compound  symmetry  method  result
Sc5MgBi3  P63/mcm  r2SCAN  NN Sc–Mg separation 2.97 angstrom; NN Sc–Bi separation 3.03 angstrom; Sc–Sc nearest-neighbor distance 3.07 angstrom
Mn4AuGaC2  P-6m2  r2SCAN  NN Mn–C separation 1.99 angstrom; NN Mn–Ga separation 2.66 angstrom; NN Mn–Au separation 2.79 angstrom
CaZr2Pt2  I4/mmm  r2SCAN  Pt–Pt nearest-neighbor distance 2.61 angstrom; NN Zr–Pt separation 2.69 angstrom; NN Ca–Zr separation 3.54 angstrom
Ca2RhZn  P21/m  r2SCAN  NN Rh–Zn separation 2.48 angstrom; NN Ca–Zn separation 3.02 angstrom